Computed values

Calculations on P-62m TaN(10-10) on top of Cmce BaB<sub>2</sub>Se<sub>6</sub>(001) with r²SCAN+rVV10 yield a minimum atom–atom distance between film and substrate of 2.33 Å and an interface dipole barrier of 0.13 eV. With r²SCAN, we obtain for CaAg2 (space group Cmcm) a DOS at the Fermi level of 0.42 per eV per atom. With r²SCAN with HSE06 band edges, we obtain for nitrogen replacing oxygen (N<sub>O</sub>) in Ba<sub>4</sub>PtTi<sub>2</sub>O<sub>10</sub> (barium platinum titanium oxide) (space group Cmce, orthorhombic) (16g site at (0.23, 0.11, 0.96)) a zero-phonon line for electron capture in charge state 0 of 1.95 eV, a lattice reorganization energy λ (e⁻ capture, initial q = 0) of 0.91 eV, a mean phonon energy of the q → q − 1 electron-capture transition with q = 0 of 57 meV, a lower-bound estimate of the Huang–Rhys parameter S for electron trapping in charge state 0 of 16.1, a classical barrier for nonradiative electron capture in the 0 charge state of 0.29 eV and an E<sub>em</sub> (radiative e⁻ capture, initial charge 0) of 1.04 eV. With r²SCAN, we obtain for Ti3VPd12 (space group P4/mmm) a principal component of the electric field gradient at the vanadium site of 1.13 ×10²¹ V/m², a η<sub>Q</sub>(V) of 0.00, a V NQCC (absolute value) of 1.42 MHz and a frequency of the uppermost V NQR line of 0.303 MHz. Calculations on CaHfO<sub>3</sub> (calcium hafnium oxide) (space group R-3, rhombohedral) with r²SCAN+D3(BJ) yield a V/N of 13.4 Å³ per atom. With r²SCAN, we obtain for Nb<sub>3</sub>NiAl<sub>3</sub>Ge<sub>2</sub> (niobium nickel aluminum germanide) (space group P-62m, hexagonal) an Im ε<sub>inter</sub> at ħω = 0.5 eV of 50, an Im ε<sub>inter</sub> at ħω = 0.75 eV of 35, an Im ε<sub>inter</sub> at ħω = 1 eV of 36, an Im ε<sub>inter</sub> at ħω = 1.25 eV of 37, an Im ε<sub>inter</sub> at ħω = 1.5 eV of 47 and an Im ε<sub>inter</sub> at ħω = 2 eV of 17. Calculations on hafnium replacing platinum (Hf<sub>Pt</sub>) (site 1 of 3) in PtS (platinum sulfide) (space group P4<sub>2</sub>/m, tetragonal) (1 of 16 replaced) with BLYP yield a calculated energy separation between the highest filled and lowest empty states of 0.000 eV. With r²SCAN+rVV10, we obtain for ordered MgTe<sub>0.8</sub>S<sub>0.2</sub> (space group I-4m2, tetragonal) (for T = 300 K) a cubic anharmonicity of the forces at classical thermal amplitudes as a percentage of the harmonic term of 22, a four-phonon percentage of the total scattering rate of heat-carrying phonons of 16 and a percentage of lattice thermal conductivity from wave-like tunnelling of 1.